At the DFT-r2SCAN level, Nb2MoCr (P4/mmm) shows a volume scaling exponent of the magnetic moment of 6.84 and a bulk modulus under hydrostatic loading of 174 GPa.
At the DFT-r2SCAN level, CuPdTeO6 (C2/c) shows a volume scaling exponent of the magnetic moment of 0.05 and a bulk modulus under hydrostatic loading of 104 GPa.